Calculated properties

Q: What does PBE give for CoAlCr2O6 [R3]?
A: The magnetic moment per formula unit is 0.00 μB.

Q: What does r2SCAN+rVV10 give for YLuO3 [R3c, #161]?
A: The magnetic moment per formula unit is 0.00 μB.

Q: What does r2SCAN+D4 give for AgBiS2 [R-3m]?
A: The magnetic moment per formula unit is 0.00 μB.

Task: estimate the r²SCAN result for B2 MnNi [Pm-3m, #221].
Answer: magnetic moment per formula unit 4.80 μB

Q: What does PBE give for AlTiO3 [R32]?
A: The magnetic moment per formula unit is 0.00 μB.

Task: estimate the r²SCAN result for Ga3Fe2MnO9 [Cmcm, #63].
Answer: magnetic moment per formula unit 0.00 μB

Q: What does WC give for CoPtCu2 [P2/m] (remark: another spin order may be lower)?
A: The magnetic moment per formula unit is 1.84 μB.

Q: What does r²SCAN give for Ga38AsN37 [P3]?
A: The magnetic moment per formula unit is 0.00 μB.

Task: estimate the r²SCAN result for CaBe(CO3)2 [I-42d].
Answer: magnetic moment per formula unit 0.00 μB

Q: What does r2SCAN+rVV10 give for antiperovskite Co3ZnN?
A: The magnetic moment per formula unit is 3.56 μB.

Task: estimate the HSE06 result for Al3Ga3Au4Ag2O12 [P2/m, #10].
Answer: magnetic moment per formula unit 0.00 μB

Task: estimate the PBEsol result for TiMnO4 [P2/c] (remark: not the ground state).
Answer: magnetic moment per formula unit 3.0 μB

Task: estimate the r2SCAN+U result for Nb2TiO3 [P4/mmm, #123].
Answer: magnetic moment per formula unit 0.00 μB

Task: estimate the r2SCAN+rVV10 result for UK5S5 [C2/m, #12].
Answer: magnetic moment per formula unit 0.00 μB

Task: estimate the r2SCAN+rVV10 result for In2HgCsSb3 [P4_2/mmc, #131].
Answer: magnetic moment per formula unit 0.00 μB

Q: What does PBEsol give for Pu3Ge [P4mm, #99]?
A: The magnetic moment per formula unit is 0.00 μB.

Task: estimate the r²SCAN result for FeNb2C [P6_3/mmc, #194].
Answer: magnetic moment per formula unit 2.11 μB

Task: estimate the r²SCAN result for Hf3ScN4 [Cmmm, #65].
Answer: magnetic moment per formula unit 0.00 μB

Q: What does PBEsol give for PbK4O3 [Cc, #9]?
A: The magnetic moment per formula unit is 0.00 μB.

Q: What does HSE06 give for Al4SiC4 [Pnma, #62]?
A: The magnetic moment per formula unit is 0.00 μB.

Task: estimate the PBE result for Ba2LaBiO6 [C2/m].
Answer: magnetic moment per formula unit 0.00 μB

Task: estimate the HSEsol result for Sn7Mg8CAs16 [I-4, #82].
Answer: magnetic moment per formula unit 0.00 μB

Task: estimate the r²SCAN result for OsMnBaO6 [P312, #149] (remark: another spin order may be lower).
Answer: magnetic moment per formula unit 5.00 μB

Task: estimate the r2SCAN+U result for NiBi2Ba2O6 [Ccc2, #37].
Answer: magnetic moment per formula unit 0.00 μB

Q: What does r²SCAN give for MoYb2N4 [Fd-3m, #227]?
A: The magnetic moment per formula unit is 0.00 μB.

Task: estimate the r²SCAN result for TcRuBiO6 [P312, #149].
Answer: magnetic moment per formula unit 0.00 μB

Q: What does LDA give for TaTiO4 [Pmn2_1, #31]?
A: The magnetic moment per formula unit is 0.23 μB.

Q: What does r2SCAN+D4 give for LaBiO2Te [I4mm]?
A: The magnetic moment per formula unit is 0.00 μB.

Q: What does r2SCAN+U give for AgNiS2O8 [C2/m, #12]?
A: The magnetic moment per formula unit is 0.00 μB.

Task: estimate the r2SCAN+rVV10 result for Ni3GeTe2 [P6_3/mmc, #194].
Answer: magnetic moment per formula unit 0.00 μB

Q: What does r2SCAN+U+rVV10 give for MnKCsI4 [P2_1/m, #11]?
A: The magnetic moment per formula unit is 0.00 μB.

Q: What does r²SCAN give for Sr3BaO4 [Pm-3m, #221]?
A: The magnetic moment per formula unit is 0.00 μB.